Compound & Space group & Functional & Result & expt. \\
\hline
CuMnGeS4 & Imma & r²SCAN & shear modulus 35.0 GPa; elastic modulus 91.7 GPa; negative ratio of transverse to axial strain 0.31; density 4.28 g/cc; bulk modulus 80.9 GPa; universal elastic anisotropy index 1.8 & - \\
Ba2HfSe3S & Immm & r²SCAN+rVV10 & shear modulus 29.5 GPa; elastic modulus 75.6 GPa; negative ratio of transverse to axial strain 0.28; density 5.78 g/cc; bulk modulus 57.1 GPa; universal elastic anisotropy index 0.74 & - \\
LaCo2AsN & Cmcm & r²SCAN & shear modulus 76 GPa; elastic modulus 192 GPa & - \\
C13H20O2 & Cc & r²SCAN+rVV10 & shear modulus 6.2 GPa; elastic modulus 15.7 GPa; negative ratio of transverse to axial strain 0.26; density 1.21 g/cc; bulk modulus 10.6 GPa; universal elastic anisotropy index 1.3 & - \\
Tb6Ni2Ga & Immm & r²SCAN & shear modulus 23.5 GPa; elastic modulus 62.3 GPa; negative ratio of transverse to axial strain 0.33; density 8.57 g/cc; bulk modulus 59.6 GPa; universal elastic anisotropy index 0.13 & - \\
Sc14Se6S15 & P21/m & r²SCAN+rVV10 & shear modulus 41 GPa; elastic modulus 101 GPa & - \\
indium monosulfide & P-6m2 & r²SCAN+rVV10 & shear modulus 17.4 GPa; elastic modulus 44.0 GPa; negative ratio of transverse to axial strain 0.26; density 4.63 g/cc; bulk modulus 27.5 GPa; universal elastic anisotropy index 1.3 & InS (Pnnm): density = 5.18 g/cm³ \\
MgNiMn3O8 & R-3m & r²SCAN+U & shear modulus 74 GPa; elastic modulus 184 GPa & - \\
Ge3P4 & P-43m & r²SCAN & shear modulus 48.4 GPa; elastic modulus 116 GPa; negative ratio of transverse to axial strain 0.20; density 3.98 g/cc; bulk modulus 63.9 GPa; universal elastic anisotropy index 0.27 & - \\
Ba6PtAgIn & P312 & r²SCAN & shear modulus 6.5 GPa; elastic modulus 17.2 GPa; negative ratio of transverse to axial strain 0.32; density 4.53 g/cc; bulk modulus 16.3 GPa; universal elastic anisotropy index 0.31 & - \\
Mo2NiPt & Pmmn & r²SCAN & shear modulus 106 GPa; elastic modulus 282 GPa; negative ratio of transverse to axial strain 0.33; density 13.2 g/cc; bulk modulus 277 GPa; universal elastic anisotropy index 0.62 & - \\
CsScHf3Zr8N16 & R3m & r²SCAN & shear modulus 32 GPa; elastic modulus 84 GPa & - \\